{"compound": "CoF8NaNi2", "space_group": "No. 65", "method": "DFT-HSE06", "maximum absolute site-projected moment within Co spheres [μB]": 3.20, "maximum absolute site-projected moment within Ni spheres [μB]": 1.74}
{"compound": "C12H8CuN10", "space_group": "No. 14", "method": "DFT-HSE06", "maximum absolute site-projected moment within Cu spheres [μB]": 0.76}
{"compound": "ClCsCu3O10V2Zn2", "space_group": "No. 5", "method": "DFT-HSE06", "maximum absolute site-projected moment within Cu spheres [μB]": 0.72}
{"compound": "MoNb2Se4Te2", "space_group": "No. 160", "method": "DFT-HSE06", "maximum absolute site-projected moment within Nb spheres [μB]": 0.61}
{"compound": "SrCo2Si2", "space_group": "Cmcm", "method": "DFT-HSE06", "maximum absolute site-projected moment within Co spheres [μB]": 1.25}
{"compound": "In2IrNa2O6", "space_group": "No. 12", "method": "DFT-HSE06", "maximum absolute site-projected moment within Ir spheres [μB]": 0.55}
{"compound": "CoMn4O8", "space_group": "C2/m", "method": "DFT-HSE06", "maximum absolute site-projected moment within Mn spheres [μB]": 4.26}
{"compound": "Cu3H2Mo2O10", "space_group": "No. 2", "method": "DFT-HSE06", "maximum absolute site-projected moment within Cu spheres [μB]": 0.78}